{"formula": "rubidium lithium plutonium selenide (Rb₂Li₂PuSe₄)", "sg": "C2/m", "xc": "r2SCAN+rVV10", "hole mass along the b-axis [m0]": 0.84, "hole effective mass along a [m0]": 1.6}
{"formula": "intermetallic Hf₂Zr₇", "sg": "P6̄2m", "case": "substitutional Ta on the Zr site (Ta_Zr) (11-fold site), 1 out of 21", "xc": "HSE06", "average DOS within approximately ±0.4 eV of the Fermi level [states/eV per atom]": 0.847}
{"formula": "ordered Ba₃As₁.₅P₀.₅", "sg": "P2₁/c", "xc": "r2SCAN+rVV10", "C11 [GPa]": 45.0, "C12 [GPa]": 25.3, "C13 [GPa]": 20.0, "C22 [GPa]": 64.9, "C23 [GPa]": 20.5, "C33 [GPa]": 31.1}
{"formula": "Ba₄SI₃", "sg": "P2/c", "xc": "r2SCAN", "bulk modulus B [GPa]": 26}
{"formula": "C₄H₁₀N₄O₆", "sg": "P2₁/c", "xc": "r2SCAN+rVV10", "modulus of rigidity [GPa]": 9.4, "elastic modulus (E) [GPa]": 24.7, "Poisson's coefficient ν": 0.31, "volumetric mass density [g cm⁻³]": 1.74, "bulk modulus −V(∂P/∂V) [GPa]": 17.0, "universal elastic anisotropy index": 4.3}
{"formula": "copper magnesium tin telluride (Cu₂MgSnTe₄)", "sg": "I4̄2m", "case": "temperature: 900, bands: hse06, carriers: electrons, doping: 19", "xc": "strained cells' stresses (r2SCAN+rVV10)", "longitudinal elastic constant supplied to AMSET [GPa]": 76}
{"formula": "BaAsP₂", "sg": "P1̄", "xc": "PBEsol", "bulk modulus B [GPa]": 45}
{"formula": "Pd12Al3Sb", "sg": "P4/mmm", "xc": "r2SCAN", "reflectance at a wavelength of 450 nm [%]": 64, "reflectance at a wavelength of 550 nm [%]": 61, "reflectance at a wavelength of 633 nm [%]": 62, "reflectance at a wavelength of 650 nm [%]": 62}